Computed values

With HSE06, we obtain for the inner-shell 4f7/2 electrons of Hf atoms in fluorite HfO$_{2}$ a core-level binding energy referenced to the VBM of 14.33 eV. Calculations on the inner-shell 1s electrons of O atoms in gamma-MnO$_{2}$ [C2/m, monoclinic] (reference: IrO2, in space group 136) with r2SCAN yield a core-level binding energy referenced to the VBM of 528.73 eV, a BE shift of -1.27 eV, an initial-state contribution to the binding energy shift of -1.82 eV and a final-state part of the XPS binding energy shift of 0.55 eV. Calculations on the inner-shell 3d5/2 electrons of Sr atoms in cubic SrTiO$_{3}$ with HSE06 yield a core-level binding energy referenced to the VBM of 129.71 eV. Calculations on the P 2p core level of Ba4P2O [Cmce] (reference: CoP, in space group 62) with r2SCAN yield a core-level binding energy referenced to the VBM of 126.32 eV, a BE shift of -3.18 eV, an initial-state contribution to the binding energy shift of -3.53 eV and a final-state part of the XPS binding energy shift of 0.35 eV. With r2SCAN, we obtain for the inner-shell 2p electrons of P atoms in chalcopyrite MgSiP$_{2}$ (reference: CoP, in space group 62) a core-level binding energy referenced to the VBM of 127.41 eV, a BE shift of -2.09 eV, an initial-state contribution to the binding energy shift of -2.81 eV and a final-state part of the XPS binding energy shift of 0.72 eV.